{"formula": "RbMn4O8", "sg": "C2/m", "xc": "r2SCAN", "remark": "the magnetic order is undecided", "total spin moment [μB/formula unit]": 0.00}
{"formula": "Cs2BiTaO6", "sg": "Fm-3m", "xc": "r2SCAN+rVV10", "total spin moment [μB/formula unit]": 0.00}
{"formula": "Ca2CdBi2", "sg": "Pm", "xc": "r2SCAN+rVV10", "total spin moment [μB/formula unit]": 0.00}
{"formula": "Ra2MgPuO6", "sg": "Fm-3m", "xc": "r2SCAN", "total spin moment [μB/formula unit]": 0.00}
{"formula": "FeIn2AlO6", "sg": "P-6m2", "xc": "r2SCAN+U", "remark": "the magnetic order is undecided", "total spin moment [μB/formula unit]": 1.67}
{"formula": "Sc4N", "sg": "R-3m", "xc": "r2SCAN", "remark": "the magnetic order is undecided", "total spin moment [μB/formula unit]": 1.9}
{"formula": "Li6Fe5NiO12", "sg": "C2/m", "xc": "PBE+U", "remark": "another spin order may be lower", "total spin moment [μB/formula unit]": 25.99}
{"formula": "CoAl2SO8", "sg": "Cmmm", "xc": "HSE12s", "remark": "another spin order may be lower", "total spin moment [μB/formula unit]": 1.00}
{"formula": "Sr2TiRuO6", "sg": "P4/mmm", "xc": "AM05", "total spin moment [μB/formula unit]": 0.37}
{"formula": "CsCuPuTe3", "sg": "Cmcm", "xc": "r2SCAN+rVV10", "total spin moment [μB/formula unit]": 0.00}
{"formula": "rock-salt SrTe", "sg": "Fm-3m", "xc": "r2SCAN+rVV10", "total spin moment [μB/formula unit]": 0.00}
{"formula": "Mn3Co2Ni", "sg": "P-3m1", "xc": "PBE", "total spin moment [μB/formula unit]": 13.13}
{"formula": "C12H12MnN10O2S2", "sg": "P2_1/c", "xc": "r2SCAN+rVV10", "total spin moment [μB/formula unit]": 0.00}
{"formula": "PbMg8Zn3Te12", "sg": "P1", "xc": "r2SCAN+rVV10", "total spin moment [μB/formula unit]": 0.00}
{"formula": "Rb4Bi2Si2O7(CO3)2", "sg": "C2", "xc": "r2SCAN+rVV10", "total spin moment [μB/formula unit]": 0.00}
{"formula": "MgMnSbF7", "sg": "P1", "xc": "r2SCAN+rVV10", "total spin moment [μB/formula unit]": 0.00}
{"formula": "RbGeS2", "sg": "C2/m", "xc": "r2SCAN+rVV10", "total spin moment [μB/formula unit]": 0.00}
{"formula": "BeC2H6", "sg": "Ibam", "xc": "r2SCAN+D3", "total spin moment [μB/formula unit]": 0.00}
{"formula": "Ag2HgBr4", "sg": "Fd-3m", "xc": "r2SCAN+rVV10", "total spin moment [μB/formula unit]": 0.00}
{"formula": "Na2Bi4O7", "sg": "P-1", "xc": "r2SCAN+rVV10", "total spin moment [μB/formula unit]": 0.00}
{"formula": "GdSeF", "sg": "P4/nmm", "xc": "r2SCAN", "remark": "other calculations of this phase find no net moment", "total spin moment [μB/formula unit]": 7.00}
{"formula": "LiCa6Ni3O12", "sg": "P1", "xc": "r2SCAN", "remark": "the magnetic order is undecided", "total spin moment [μB/formula unit]": 1.00}
{"formula": "TaPd", "sg": "P4/nmm", "xc": "PBEsol", "total spin moment [μB/formula unit]": 0.00}
{"formula": "Cs2TaBr6", "sg": "Fm-3m", "xc": "r2SCAN+rVV10", "total spin moment [μB/formula unit]": 1.00}
{"formula": "Np2Ni2Sn", "sg": "P4/mbm", "xc": "r2SCAN", "total spin moment [μB/formula unit]": 0.00}
{"formula": "MgNi2O3", "sg": "Immm", "xc": "r2SCAN+U", "total spin moment [μB/formula unit]": 0.00}
{"formula": "Li3FeSiO5", "sg": "C2", "xc": "r2SCAN+U", "total spin moment [μB/formula unit]": 0.00}
{"formula": "Na2La3Fe3O12", "sg": "P1", "xc": "r2SCAN+U", "total spin moment [μB/formula unit]": 11.0}
{"formula": "Ra2AgF6", "sg": "Cmce", "xc": "r2SCAN", "total spin moment [μB/formula unit]": 1.00}
{"formula": "UPd2Pb2", "sg": "I4/mmm", "xc": "PBEsol+SOC", "total spin moment [μB/formula unit]": 0.00}
{"formula": "VBiO3", "sg": "Pnma", "xc": "MS-B86bl", "remark": "another spin order may be lower", "total spin moment [μB/formula unit]": 2.0}
{"formula": "Ti6MnC6N", "sg": "R-3", "xc": "r2SCAN", "total spin moment [μB/formula unit]": 0.00}